DFT-r2SCAN run on Tm5Re2O12 (space group C2/m, monoclinic) finished: net magnetic moment excluding 4f moments = 1 μB per formula unit, magnetisation excluding the 4f contribution = 0.049 T
DFT-r2SCAN run on Ca3Sm2PuN6 (space group C2/m, monoclinic) finished: net magnetic moment excluding 4f moments = 2 μB per formula unit, magnetisation excluding the 4f contribution = 0.13 T
DFT-r2SCAN run on Dy6Co2Al (space group Immm, orthorhombic) finished: net magnetic moment excluding 4f moments = 0.00 μB per formula unit
DFT-r2SCAN run on rhombohedral Pr2Fe17 finished: net magnetic moment excluding 4f moments = 43.74 μB per formula unit, magnetisation excluding the 4f contribution = 1.88 T, P(EF) in % without 4f magnetic moments = -57